Within r2SCAN+rVV10 and r2SCAN, orthorhombic phosphorus heptabromide (space group Pnma) is found to have a Froehlich coupling parameter of the electron polaron of 3.83, an electron-polaron binding energy Eb of 60 meV, a polaronic electron mass of 4.0 m_e and an averaged LO-phonon energy ELO of 14 meV.

Within r²SCAN, monoclinic Ca5Si2N6 (space group C2/m) is found to have a Froehlich coupling parameter of the electron polaron of 3.22, an electron-polaron binding energy Eb of 174 meV, a Frohlich coupling strength for holes of 3.55, a stabilisation energy of the hole polaron of 191 meV, a polaronic hole mass of 3.6 m_e and an averaged LO-phonon energy ELO of 51 meV.

Within r²SCAN, cubic Rb2NaRhF6 (rubidium sodium rhodium fluoride) (space group Fm-3m) is found to have a Froehlich coupling parameter of the electron polaron of 7.89, a Frohlich coupling strength for holes of 18.4 and an averaged LO-phonon energy ELO of 32 meV.

La4N2TeSe2 (space group C2/m) was studied in r2SCAN+rVV10 and r2SCAN, where its Froehlich coupling parameter of the electron polaron equals 1.82, its electron-polaron binding energy Eb equals 65 meV, its polaronic electron mass equals 1.1 m_e and its averaged LO-phonon energy ELO equals 34 meV.